* cubic AlCuRhTi (F-43m): DFT-PBEsol (remark: without LO-TO splitting) maximum zone-center phonon frequency (no LO-TO splitting) 300 cm-1
* tetragonal TaZrScO6 (P42nm): DFT (r2SCAN) (remark: without LO-TO splitting) maximum zone-center phonon frequency (no LO-TO splitting) 830 cm-1
* cubic Al2RuHf (F-43m): PET-MAD-S 1.6 (machine-learned potential) (remark: without LO-TO splitting) maximum zone-center phonon frequency (no LO-TO splitting) 326 cm-1
* monoclinic CoAlLi2O4 (P2/m): hybrid DFT (HSE06) (remark: without LO-TO splitting) maximum zone-center phonon frequency (no LO-TO splitting) 684 cm-1